Simulation summary

Calculations on Hg4SSe2Te (Pmm2) with HISS yield a unit-cell volume of 234.3 Å³ and a number of formula units Z of 1. Calculations on Sc2HfIr3 (P2/m) with PBEsol yield a unit cell volume (6 atoms) of 99.26 Å³. With PBEsol, we obtain for TiTaSi4 (Amm2) a unit cell volume (12 atoms) of 170.9 Å³. With B3LYP, we obtain for KTP-type RTP a unit cell volume of 915.8 Å³ and a number of formula units Z of 8. With SevenNet-l3i5 (machine-learned potential), we obtain for marcasite-type OsAs2 a volume of the conventional unit cell (6 atoms) of 104.9 Å³ and a volume per atom of 17.48 Å³. Calculations on La4Y5 (I4/mmm) with r²SCAN yield a unit cell volume (18 atoms) of 646.2 Å³. Calculations on CuAg2Sn4 (C2/m) with optB88-vdW yield a unit cell volume of 326.0 Å³, a number of atoms in the cell of 14 and a volume per atom of 23.29 Å³. Calculations on CsCuTe (Pnma) with r²SCAN yield a cell volume V (12 atoms) of 509.3 Å³. With PBEsol, we obtain for ScNbO4 (scandium orthoniobate) (P2_1) a volume of the conventional unit cell of 129.3 Å³, a number of formula units Z of 2 and a volume per atom of 10.78 Å³. With rev-vdW-DF2, we obtain for KBiTe2 (I4_1/amd) a unit cell volume of 573.8 Å³ and a number of formula units Z of 4. Calculations on La4CoIn (C2/m) with r2SCAN+rVV10 yield a unit cell volume (Z = 4) of 704.4 Å³. With HSE06, we obtain for SrMg5P4 (P-3m1) a cell volume V of 211.6 Å³ and a number of formula units Z of 1.